Li5V3O8 (C2/c); r2SCAN+U (remark: the magnetic order is undecided); total magnetic moment per atom 0.00 μB per atom
C1 Co2 Nd2 Si1 (Immm, orthorhombic); PBE (remark: 4f moments left out); total magnetic moment per atom 0.00 μB per atom
Al15 Er4 Y1 (R-3m, rhombohedral); r²SCAN (remark: 4f moments left out); total magnetic moment per atom 0.00 μB per atom
CeTi2Te6 (R-3); r²SCAN; total magnetic moment per atom 0.00 μB per atom
Mn4 Na3 Sb4 (I4mm, tetragonal); r²SCAN; total magnetic moment per atom 0.00 μB per atom
Mo1 O4 Tl2 (C2, monoclinic); PBE; total magnetic moment per atom 0.00 μB per atom
TlInO2Cl2 (Pmm2); r2SCAN+rVV10; total magnetic moment per atom 0.00 μB per atom
Mn6 O7 Zn1 (R-3, rhombohedral); r2SCAN+U; total magnetic moment per atom 0.00 μB per atom
C4 Ca4 Co1 Fe1 N4 (C2/m, monoclinic); r²SCAN; total magnetic moment per atom 0.21 μB per atom
B1 Ca1 F5 (I-4m2, tetragonal); HSE06; total magnetic moment per atom 0.00 μB per atom
ZrMoB2 (Pmc21); r²SCAN; total magnetic moment per atom 0.00 μB per atom
Se3 Sn4 Te1 (Pm, monoclinic); vdW-DF-cx; total magnetic moment per atom 0.00 μB per atom